Calculated properties

vdW-DF2 predicts that RuAu3 (Cmmm) has a conventional cell volume (Z = 2) of 153.5 Å³ and a volume per atom of 19.19 Å³.

r²SCAN+U+rVV10 gives V2MoO7 (P21) a conventional cell volume (40 atoms) of 419.6 Å³ and a volume per atom of 10.49 Å³.